Crystal, Space group, Method, Cell volume (Z = 3) [Å³]
FePd, P4/mmm, DFT (r2SCAN), 81.60